Simulation summary

the RPA on a reaction (on r²SCAN's orbitals) gives Ti5SiSb2 in Cmcm a RPA energy released on H$_{2}$ uptake of 0.96 eV per molecule.